DFT results

Task: estimate the PET-MAD, on structures that it relaxed and DFT didn't result for a Cr3GaN(100) slab (space group P-4m2) (remark: on the CrGa side of (100), next to Cr).
Answer: ΔE‡(H2* dissociation, MLIP//MLIP) 0.26 eV, energy of the H2 dissociation transition state, optimised and evaluated with a machine-learned interatomic potential -0.35 eV and dissociative adsorption energy of H2 with fragments on neighboring sites, relaxed and evaluated with a machine-learned potential -0.35 eV